{"formula": "CrB-type YbSi", "xc": "r²SCAN", "cell volume V (Z = 4) [Å³]": 174.2}
{"formula": "cubic FeCrV2", "sg": "Fm-3m", "xc": "r²SCAN", "cell volume V [Å³]": 188.1, "number of formula units Z": 4}
{"formula": "monoclinic TlCsF2", "sg": "C2/m", "xc": "SevenNet-l3i5+D3(BJ) (machine-learned potential)", "cell volume V [Å³]": 407.0, "number of formula units Z": 4}
{"formula": "trigonal TlCsI2", "sg": "P-3m1", "xc": "SevenNet-l3i5 (machine-learned potential)", "cell volume V [Å³]": 206.1, "number of formula units Z": 1, "volume per atom [Å³]": 51.52}
{"formula": "tetragonal CaSrSb", "sg": "I4/mmm", "xc": "PET-MAD-S 1.6 (machine-learned potential)", "cell volume V [Å³]": 409.7, "number of atoms in the cell": 12}
{"formula": "LiBi3O4At2", "sg": "Amm2", "xc": "r²SCAN", "cell volume V [Å³]": 436.7, "number of atoms in the cell": 20}
{"formula": "cubic TiZrBa2O6", "sg": "Fm-3m", "xc": "SevenNet-0 (machine-learned potential)", "cell volume V [Å³]": 567.6, "number of atoms in the cell": 40, "volume per atom [Å³]": 14.19}
{"formula": "orthorhombic TaNbAsBi", "sg": "Pmm2", "xc": "WC", "cell volume V [Å³]": 159.2, "number of atoms in the cell": 8}
{"formula": "rhombohedral Ni2CoRuSi8", "sg": "R3m", "xc": "GFN1-xTB (tight binding)", "cell volume V (hexagonal axes, 36 atoms) [Å³]": 537.6}
{"formula": "cubic Pd8B", "sg": "Fm-3m", "xc": "r²SCAN", "cell volume V (Z = 4) [Å³]": 514.8}
{"formula": "monoclinic Ni2SrO4Br", "sg": "P2_1/m", "xc": "r²SCAN", "cell volume V [Å³]": 256.6, "number of formula units Z": 2, "volume per atom [Å³]": 16.04}
{"formula": "AlB2-type HoB2", "xc": "SCAN", "cell volume V [Å³]": 35.19, "number of formula units Z": 1}
{"formula": "orthorhombic Al3PAs2", "sg": "Immm", "xc": "r2SCAN+D4", "cell volume V [Å³]": 206.8, "number of formula units Z": 2}
{"formula": "rhombohedral Cu3Na2RbAs2", "sg": "R-3m", "xc": "r²SCAN", "cell volume V (hexagonal axes) [Å³]": 518.2, "number of formula units Z": 3}
{"formula": "YBiCoS5", "sg": "Pmn21", "xc": "r2SCAN+rVV10", "cell volume V (Z = 4) [Å³]": 622.7}
{"formula": "Ba2NiN2", "sg": "I4/mmm", "xc": "SevenNet-0 (machine-learned potential)", "cell volume V [Å³]": 221.2, "number of atoms in the cell": 10}
{"formula": "monoclinic In4NAs3", "sg": "Cm", "xc": "PET-OMat-S (machine-learned potential)", "cell volume V [Å³]": 410.7, "number of atoms in the cell": 16}
{"formula": "cubic Pd2LaSb", "sg": "Fm-3m", "xc": "r²SCAN", "cell volume V (16 atoms) [Å³]": 341.8}
{"formula": "CuHgPCl", "sg": "P21/c", "xc": "r2SCAN+rVV10", "cell volume V [Å³]": 337.4, "number of formula units Z": 4, "volume per atom [Å³]": 21.09}
{"formula": "TiNb4N5", "sg": "Immm", "xc": "GGA-PBEsol", "cell volume V [Å³]": 205.2, "number of atoms in the cell": 20}
{"formula": "NbCo2", "sg": "P63/mmc", "xc": "GGA-PBE", "remark": "doubtful", "cell volume V (12 atoms) [Å³]": 153.6, "volume per atom [Å³]": 12.80}
{"formula": "tetragonal Co2IrTa", "sg": "P4/mmm", "xc": "DFT-LDA", "cell volume V (4 atoms) [Å³]": 49.87}
{"formula": "tetragonal SnLi2Na4O5", "sg": "I4mm", "xc": "r²SCAN", "cell volume V (24 atoms) [Å³]": 275.0}
{"formula": "rhombohedral IrAc6O12", "sg": "R-3", "xc": "r²SCAN", "cell volume V (hexagonal axes, 57 atoms) [Å³]": 1004}